DFT results

- monoclinic Ni2Cu3Al5 (Cm, monoclinic): HISS calculated E_gap 0.00 eV
- orthorhombic CuSbOS (Pbcm, orthorhombic): DFT-r2SCAN Cu 3d orbital occupancy per atom 9.7, band center ε_3d − E_VBM of occupied Cu states -2.36 eV, Sb 5s orbital occupancy per atom 1.7, band center ε_5s − E_VBM of occupied Sb states -8.42 eV, Sb 5p orbital occupancy per atom 1.6, band center ε_5p − E_VBM of occupied Sb states -5.40 eV
- skutterudite PrRu4Sb12(211) slab, terminated by Ru (out of PrRu2) over Sb: DFT-r2SCAN work function 4.48 eV
- orthorhombic Mg2VN3 (Cmc2_1, orthorhombic), substitutional Ni on the Mg site (Ni(Mg)), in the growth limit that most favours this defect: r2SCAN with HSE06 band edges (remark: further charges may be stable) formation energy in the -2 charge state with the Fermi level at the valence band maximum 7.68 eV
- SiAsTe3 (R-3): HSE06 + SOC electrical conductivity per relaxation time σ/τ of the undoped material at 600 K 0.0013 ×10¹⁸ per Ω m s, electrical conductivity per relaxation time σ/τ of the undoped material at 900 K 0.043 ×10¹⁸ per Ω m s
- monoclinic K2NiIO6 (C2/m, monoclinic): DFT-r2SCAN K 3p orbital occupancy per atom 6.0, band center ε_3p − E_VBM of occupied K states -11.83 eV, Ni 3d orbital occupancy per atom 8.1, band center ε_3d − E_VBM of occupied Ni states -2.36 eV, I 5p orbital occupancy per atom 1.5, band center ε_5p − E_VBM of occupied I states -6.38 eV
- VO(OH)2 (C2/c): r2SCAN+U+rVV10 opposite-spin valence band edge below the VBM 1.69 eV, conduction band edge splitting ΔE_c between spin channels 0.81 eV
- amorphous La80Al13Hf7 oxide: r2SCAN+rVV10 (remark: a learned potential made the glass) mass per unit volume 6.217 g cm⁻³, Young's modulus 89.904 GPa, average cation CN 6.206, bond length averaged over all bonds 2.380 Å, formation energy -3.646 eV per atom
- orthorhombic Y2Bi5Ga2O11 (Aem2, orthorhombic): DFT-r2SCAN crystal density 7.65 g cm⁻³, ΔE vs. competing phases 117 meV atom⁻¹, cohesive energy of the solid 4.74 eV per atom, DOS at the Fermi level 0.15 per eV per atom
- a-TaO (atomic ratio Ta:O = 28.6:71.4), substitutional Re on the Ta site (Re(Ta)), site-averaged: DFT-HSE06 (remark: this method missed its lab check; a learned potential made the glass) vertical charge transition level above the VBM, charge 0 to +1 1.83 eV, vertical charge transition level below the CBM, charge 0 to +1 3.05 eV, vertical charge transition level above the VBM, charge 0 to -1 4.78 eV, vertical charge transition level below the CBM, charge 0 to -1 0.13 eV, vertical charge transition level above the VBM, charge -1 to 0 2.24 eV, vertical charge transition level below the CBM, charge -1 to 0 2.64 eV
- hexagonal MoN2 (P6_3/mmc, hexagonal), mobile holes (h⁺): HSE06 + SOC Seebeck coefficient (1e+18 cm⁻³ doping, 300 K) 443 uV/K, Seebeck coefficient (1e+19 cm⁻³ doping, 300 K) 251 uV/K, Seebeck coefficient (1e+20 cm⁻³ doping, 300 K) 105 uV/K, Seebeck coefficient (1e+21 cm⁻³ doping, 300 K) 36 uV/K
- monoclinic BaY2Si3O10 (P2_1/m, monoclinic), calculated at 600 K: DFT-r2SCAN κ_ph ∥ a 1.8 W/(m·K), κ_lat (b axis) 1.8 W/(m·K), c-axis lattice thermal conductivity 2.0 W/(m·K)
- rhombohedral BaMnF6 (R-3m, rhombohedral): r2SCAN+U net magnetization 0.32 T
- rhombohedral SrCu4P2 (R-3m, rhombohedral), in the BaCu4P2 lattice: DFT-HSE06 calculated E_gap 0.00 eV
- cubic CoPTe(001) slab (P2_13, cubic), film thickness 11.5 Å: mTASK conduction band minimum below the vacuum level 4.21 eV
- trigonal WMoTeSe3 (P3m1, trigonal): r2SCAN+rVV10 energy above the ground-state hull 46 meV atom⁻¹, cohesive energy of the solid 4.70 eV per atom, crystal density 8.17 g cm⁻³, formation energy per atom including spin-orbit coupling -0.513 eV per atom
- trigonal Ca2Pt12Ge7 (P-3, trigonal): DFT-r2SCAN ⟨q_Bader⟩(Ca) 1.45 e, ⟨q_Bader⟩(Pt) -0.59 e, ⟨q_Bader⟩(Ge) 0.60 e
- Pd4Au3Bi2 (C2/m): DFT-r2SCAN ⟨q_Bader⟩(Pd) -0.16 e, ⟨q_Bader⟩(Au) -0.25 e, ⟨q_Bader⟩(Bi) 0.68 e
- Na4Al3Ge3O12Br sodalite: DFT-HSE06 calculated E_g (direct) 5.47 eV
- GaAs–In0.125Ga0.875As0.8125Sb0.1875 heterointerface, coherently strained to (001)-oriented GaAs: HSE06 + SOC conduction band offset E_c(second layer) − E_c(first layer) -0.0886 eV, valence band offset E_v(first layer) − E_v(second layer) -0.337 eV, calculated E_g(first layer) 1.30 eV, calculated E_g(second layer) 0.878 eV
- tetragonal Li2UPuN4 (I-4m2, tetragonal): DFT-r2SCAN total magnetic moment per atom 0.50 μB per atom
- orthorhombic HgZn3S4 (Pmn2_1, orthorhombic), substitutional Bi on the S site (Bi(S)) (site 2 of 3), site fraction 1/16: DD-PBE0 calculated largest energy gap near the Fermi level 0.905 eV, calculated gap between the highest occupied and lowest unoccupied levels 0.905 eV, total magnetic moment per cell 1 μB, largest local magnetic moment (spin contribution) 0.292 μB
- cubic Na3SbO3 (I-43m, cubic), substitutional C on the O site (C(O)): r2SCAN with HSE06 band edges (+3/+2) defect level above the top of the valence band 0.44 eV, (+3/+2) defect level below the bottom of the conduction band 3.64 eV, (+2/+1) defect level above the top of the valence band 0.88 eV, (+2/+1) defect level below the bottom of the conduction band 3.20 eV, (+1/0) defect level above the top of the valence band 2.09 eV, donor ionization energy (+1/0) 2.00 eV
- tetragonal Y2RhAl8 (P4/mmm, tetragonal): DFT-r2SCAN CIE L* 79, CIELAB a* (+ red, − green) 1, CIELAB b* -4, chroma C* 4
- RbKVCl6 (C2): r2SCAN+U+rVV10 300 K effective density of valence-band states N_V 1.3e+20 per cm³, spacing between the uppermost valence band and the next one of like spin 0.38 eV, absolute VBM↑–VBM↓ separation 0.48 eV
- fcc Au(111) grown on monoclinic BaTi2O5(001): r2SCAN+rVV10 (remark: this method failed a lab check: work of separation) ideal work of separation 0.45 J/m²
- monoclinic Li2ZnGeO4 (Pc, monoclinic): DFT-r2SCAN electron Fröhlich coupling constant 1.51, electron polaron binding energy E_p 121 meV, polaron mass for electrons 0.57 m_e, mean energy of the longitudinal polar phonons 78 meV
- hexagonal Cs2BO3 (P6_3/mmc, hexagonal): DFT-r2SCAN m(O) 0.22 μB
- cubic Sr2NiZrO6 (Fm-3m, cubic): r2SCAN+U energy above the ground-state hull 53 meV atom⁻¹, crystal density 5.80 g cm⁻³
- cubic Bi2Pt2O7 (Fd-3m, cubic), Bi vacancy (V(Bi)): DFT-HSE06 acceptor ionization energy (0/-1) 0.02 eV, (0/-1) defect level below the bottom of the conduction band 2.07 eV, (-1/-2) defect level above the top of the valence band 0.08 eV, (-1/-2) defect level below the bottom of the conduction band 2.01 eV, (-2/-3) defect level above the top of the valence band 0.19 eV, (-2/-3) defect level below the bottom of the conduction band 1.90 eV
- tetragonal Sr2YCu3O6 (P4/mmm, tetragonal): DFT-r2SCAN largest local moment 0.50 μB, net magnetization 0.00 T, FM stabilisation energy against the most favourable competing order -65 meV per magnetic atom
- Mg14ZrGa (Amm2): DFT-r2SCAN PDOS(E_F) of zirconium 4d orbitals per eV per atom of Zr 1.66, PDOS(E_F) of gallium 4s orbitals per eV per atom of Ga 0.072, PDOS(E_F) of gallium 4p orbitals per eV per atom of Ga 0.31